DFT results

tin cadmium mercury selenide SnCd₂Hg₂Se₅ (No. 119) by DFT (r2SCAN) → unit cell volume 617.0 Å³, number of atoms in the cell 20, volume per atom 30.85 Å³